DFT results

Q: What does r²SCAN give for Hf6 In1 Zn5 in #71?
A: The imaginary part of the dielectric constant due to interband transitions at 3 eV is 14 and the imaginary part of the dielectric constant due to interband transitions at 5 eV is 7.2.